compound & symmetry & case & method & remark & result \\
\hline
monoclinic Y$_2$GeO$_5$(10-1) contacted by fcc Au(100) & - & - & r2SCAN+rVV10 with HSE06 band edges & this method failed a lab check: a barrier's change between two metals on one substrate & Schottky barrier to the conduction band 2.67 eV; Schottky barrier to the valence band 3.19 eV \\
monoclinic Bi$_5$Os$_2$O$_{12}$ & C2/m & - & r²SCAN & - & ΔE$_{hull}$ 50 meV/atom; E$_{coh}$ 4.45 eV per atom; calculated density 9.63 g/cm3; spin-orbit-corrected formation energy per atom -1.081 eV per atom \\
BiNiPaO6 & P312 & - & r2SCAN+U & - & m$_e$* (∥ ab) 3.7 m₀; electron effective mass along the c axis 1.1 m₀ \\
monoclinic Cs2CeI5Br & Cm, #8 & - & SOGGA & doubtful & directional harmonic mean hole mass ⟨1/m$_h$*⟩⁻¹ 0.943 m₀ \\
TaV2SiC4 & P3m1 & +2% biaxial strain in the (10-10) plane, other dimensions held & GGA-PBEsol & - & lowest zone-center optical phonon frequency (negative if imaginary) 74.92 cm^-1 \\
RbTlSnSe3 & C2/m & - & r2SCAN+rVV10 & - & 4p orbital population per Rb atom (occupied states) 6.0; centre of gravity of the occupied Rb 4p states with respect to the top of the valence band -10.46 eV; 6s orbital population per Tl atom (occupied states) 1.9; centre of gravity of the occupied Tl 6s states with respect to the top of the valence band -4.40 eV; 6p orbital population per Tl atom (occupied states) 0.9; 5s orbital population per Sn atom (occupied states) 1.2 \\
rhombohedral Zn$_2$V$_3$MnO$_8$ & R-3m & - & HSE & - & calculated energy band gap 0.00 eV \\
tetragonal Yb$_2$IrIn$_8$ & P4/mmm & - & r²SCAN & - & mean atomic volume 23.4 Å³/atom \\
monoclinic RbMnVCl$_6$ & C2 & - & r2SCAN+U+rVV10 & - & net magnetic moment μ 0.78 μB/atom \\
C11H12ClO4P & P-1 & - & r2SCAN+rVV10 & - & ΔE$_{hull}$ 237 meV/atom; E$_{coh}$ 4.80 eV per atom; calculated density 1.61 g/cm3 \\
rhombohedral Cd$_2$Zn$_3$S$_3$Te$_2$ & R3m & - & r²SCAN & without LO-TO splitting & highest Γ-point phonon frequency 328 cm^-1 \\
cubic CrN(100) with an orthorhombic Y$_3$Ge$_5$(011) overlayer & - & - & r2SCAN+rVV10 & this method failed a lab check: work of separation & work of separation 1.49 J/m² \\
cubic LaCu$_3$Ni$_4$O$_{12}$ & Im-3 & - & r²SCAN & - & net magnetic moment μ 0.20 μB/atom \\
orthorhombic Li$_6$Sr$_5$ & Cmmm & - & GGA-PBEsol & - & calculated density 2.00 g/cm3; energy above the lowest-energy combination of other phases 42 meV/atom; density of states at the Fermi energy 0.74 per eV per atom \\
tetragonal MgGe$_2$ & I4/mmm & - & GGA-PBEsol & - & calculated density 4.994 g/cm3; avg. NN distance r$_{NN}$ 2.819 Å; a 3.521 Å; c lattice constant 9.095 Å; min. NN distance for Mg 2.894 Å \\
CaCuAs2 & Pnma & - & r²SCAN & - & formation energy -0.68 eV per atom \\